Within B3LYP, LiF in Fm-3m is found to have a volume of the unit cell of 65.12 Å³ and a number of atoms in the cell of 8.